DFT results

SnGeSiO6 in P2 by DFT-PBEsol -> unit-cell volume 155.4 Å³, number of atoms in the cell 9, volume per atom 17.27 Å³
monoclinic ThB2O5 in P2_1/c, #14 by DFT-HSE06 -> volume of the unit cell (Z = 4) 321.3 Å³
orthorhombic TiNbGe4 in F222, #22 by WC -> cell volume V 378.7 Å³, number of atoms in the cell 24
cubic CaF2 in Fm-3m, #225 by DFT-r2SCAN -> unit cell volume (12 atoms) 160.9 Å³, volume per atom 13.41 Å³
trigonal YAl2Ge2 in P-3m1, #164 by DFT-r2SCAN -> cell volume (Z = 1) 103.2 Å³, volume per atom 20.65 Å³
monoclinic KTlIn2Cl4 in P2/m, #10 by DFT-PBEsol -> cell volume V (Z = 1) 248.7 Å³
TlScF4 in P4/mmm by DFT-r2SCAN -> cell volume 106.5 Å³, number of formula units Z 1
trigonal Hg8S5Se3 in P3m1, #156 by Stillinger-Weber (force field) -> volume of the conventional unit cell 419.1 Å³, number of formula units Z 1
Pt13B2 in P-1 by DFT-r2SCAN -> volume of the unit cell 228.2 Å³, number of formula units Z 1, volume per atom 15.21 Å³
cubic LiH in Fm-3m, #225 by r2SCAN+D4 -> unit cell volume 63.36 Å³, number of formula units Z 4
tetragonal La4InSnGe4 in P4/m, #83 by PET-OMat-S (machine-learned potential) -> conventional cell volume (10 atoms) 266.0 Å³
BiAsFeAlO6 in R3 by DFT-PBE -> conventional cell volume (hexagonal axes) 383.4 Å³, number of atoms in the cell 30